Task: estimate the PET-MAD-S 1.6+D3(BJ) (machine-learned potential) result for willemite-II trisilicon tetranitride.
Answer: volume of the conventional unit cell 265.4 Å³ and number of atoms in the cell 28

Q: What does r2SCAN-L give for Nb2V2B3 (space group #12)?
A: The volume of the conventional unit cell is 172.6 Å³ and the number of formula units Z is 2.

Task: estimate the PET-MAD-S 1.6 (machine-learned potential) result for BaNbS3 (space group #221).
Answer: volume of the conventional unit cell (5 atoms) 116.4 Å³

Task: estimate the GGA-PBEsol result for BaLu2O3 (space group #164).
Answer: volume of the conventional unit cell (Z = 1) 88.65 Å³

Task: estimate the PET-OMat-S (machine-learned potential) result for LaMnO3 (lanthanum manganese oxide) (space group #74).
Answer: volume of the conventional unit cell 248.9 Å³, number of atoms in the cell 20 and volume per atom 12.44 Å³

Task: estimate the PET-OMat-S (machine-learned potential) result for In2TeS (space group #166).
Answer: volume of the conventional unit cell (hexagonal axes) 323.4 Å³ and number of atoms in the cell 12

Q: What does GGA-PBE give for YB4 (yttrium tetraboride) (space group #127)?
A: The volume of the conventional unit cell (Z = 4) is 202.4 Å³.

Task: estimate the SG4 result for Pt7Al (space group Fm-3m).
Answer: volume of the conventional unit cell 472.6 Å³ and number of atoms in the cell 32

Task: estimate the r²SCAN result for CaCuIn (space group #189).
Answer: volume of the conventional unit cell 197.9 Å³ and number of formula units Z 3

Q: What does r²SCAN give for Lu6Co7Ni5 (space group #166)?
A: The volume of the conventional unit cell (hexagonal axes) is 787.9 Å³ and the number of atoms in the cell is 54.

Task: estimate the r2SCAN+rVV10 result for PdB12S11O54 (space group P1).
Answer: volume of the conventional unit cell 819.8 Å³ and number of formula units Z 1

Q: What does r²SCAN give for MnFeNi6 (space group #225)?
A: The volume of the conventional unit cell is 352.1 Å³ and the number of atoms in the cell is 32.

Q: What does r²SCAN give for SrMgAg2Al (space group I-4m2)?
A: The volume of the conventional unit cell is 233.7 Å³ and the number of formula units Z is 2.

Q: What does HSE give for B5N2SbPAs (space group #8)?
A: The volume of the conventional unit cell is 209.0 Å³ and the number of formula units Z is 2.

Task: estimate the PET-OMAD-S+D3(BJ) (machine-learned potential) result for Cs2Pb2Br3Cl3 (space group Fmmm).
Answer: volume of the conventional unit cell 1460 Å³ and number of formula units Z 4

Task: estimate the r²SCAN result for CaLa2IrO6 (space group #15).
Answer: volume of the conventional unit cell (Z = 4) 586.0 Å³

Task: estimate the HSE result for Li2CaSiSe4 (space group #82).
Answer: volume of the conventional unit cell (16 atoms) 418.4 Å³

Q: What does r²SCAN give for UHf3N4 (space group R-3m)?
A: The volume of the conventional unit cell (hexagonal axes) is 295.7 Å³ and the number of formula units Z is 3.

Task: estimate the PET-OMat-S (machine-learned potential) result for CsCl-type AlRu.
Answer: volume of the conventional unit cell (Z = 1) 27.14 Å³

Q: What does r²SCAN give for Cd2PCl (space group #160)?
A: The volume of the conventional unit cell (hexagonal axes) is 336.4 Å³, the number of formula units Z is 3 and the volume per atom is 28.03 Å³.

Q: What does Stillinger-Weber (force field) give for Cd2Hg3S2Se3 (space group #8)?
A: The volume of the conventional unit cell is 534.6 Å³ and the number of formula units Z is 2.

Task: estimate the r²SCAN result for Ni4Al3Si2 (space group R-3m).
Answer: volume of the conventional unit cell (hexagonal axes, 27 atoms) 331.6 Å³ and volume per atom 12.28 Å³

Task: estimate the r²SCAN result for Y3Pd3Ga8 (space group #12).
Answer: volume of the conventional unit cell 506.5 Å³ and number of formula units Z 2

Q: What does GGA-PBE give for CsSmMnSe4 (space group #19)?
A: The volume of the conventional unit cell is 873.0 Å³ and the number of formula units Z is 4.

Task: estimate the r2SCAN+rVV10 result for InTiSBr5 (space group #4).
Answer: volume of the conventional unit cell (16 atoms) 457.9 Å³

Task: estimate the r2SCAN+rVV10 result for BaSe2S (space group #4).
Answer: volume of the conventional unit cell (8 atoms) 214.3 Å³

Task: estimate the r²SCAN result for Hf3SnO8 (space group #1).
Answer: volume of the conventional unit cell (Z = 1) 139.9 Å³

Q: What does r2SCAN+rVV10 give for Na2LiAs (space group #194)?
A: The volume of the conventional unit cell is 170.0 Å³, the number of formula units Z is 2 and the volume per atom is 21.25 Å³.

Task: estimate the r2SCAN+rVV10 result for TiMn3RuP4 (space group C2/m).
Answer: volume of the conventional unit cell 501.5 Å³ and number of formula units Z 4

Q: What does r²SCAN give for Fr4Pd(PO4)2 (space group #2)?
A: The volume of the conventional unit cell (15 atoms) is 336.3 Å³.

Task: estimate the r²SCAN result for MgYScPt2 (space group #22).
Answer: volume of the conventional unit cell (20 atoms) 414.8 Å³

Task: estimate the HSE result for Mg4Bi2O (space group #139).
Answer: volume of the conventional unit cell 283.4 Å³ and number of atoms in the cell 14